Simulation summary

| crystal | space group | system | functional | calculated band gap [eV] |
|---|---|---|---|---|
| KBaBiWO6 | F-43m | - | HSE06 | 3.0 |
| ScAuSe2 | P-3m1 | - | HSE06 | 1.0 |
| Be2CuScTe4 | I-42m | on the lattice of Be2CuGaTe4 | DD-r2SCANH | 2.0 |
| KAlSeS | P-1 | P-1 order with 71% unlike pairs | PBEsol | 3.0 |
| Sr7Hf(BO3)6 | R-3 | - | GW (G0W0 from r2SCAN) | 7.3 |
| C16H4Cl4N4 | P-1 | at 4 GPa | rev-vdW-DF2 | 1.4 |
| Ac2NOBr | I-4m2 | - | r2SCANh | 1.8 |
| Na2CoH2F8 | C2/m | - | HSE06 | 3.8 |
| Na3PuBr6 | R3 | - | HSE06 | 3.5 |
| Sr3P3N7 | P2/c | - | HSE06 | 4.5 |
| LaGd7Ni8O16 | P-1 | - | HSE06 | 2.6 |
| ordered In0.25Al0.75As | I-42m | - | M08-HX | 4.0 |